At the r²SCAN level, SrPdZn (P6$_{3}$/mmc, #194) shows a unit-cell volume of 143.2 Å³ and a number of formula units Z of 2.
According to r²SCAN+D4, Au2XeSe (P4/nmm) has a unit cell volume of 296.2 Å³ and a number of formula units Z of 2.
At the GGA-PBEsol level, Ag$_{6}$GeSO$_{8}$ (I4$_{1}$/amd, #141) shows a volume of the conventional unit cell (Z = 4) of 864.1 Å³.
At the r²SCAN+D3(BJ) level, GaAlS2 (P-6m2) shows a volume of the unit cell of 172.3 Å³, a number of formula units Z of 2 and a volume per atom of 21.54 Å³.
According to r²SCAN+rVV10, K5HfO3N (Pbca) has a volume of the conventional unit cell (80 atoms) of 1658 Å³ and a volume per atom of 20.72 Å³.
At the GGA-PBE level, Ta$_{2}$AuCu (Pmmm, #47) shows a cell volume V (Z = 1) of 65.88 Å³.
According to r²SCAN, KBaYWO$_{6}$ (F-43m, #216) has a conventional cell volume (Z = 4) of 579.6 Å³ and a volume per atom of 14.49 Å³.
At the r²SCAN+rVV10 level, Cs3TlBr4 (Pmmm) shows a cell volume V (Z = 1) of 293.3 Å³ and a volume per atom of 36.66 Å³.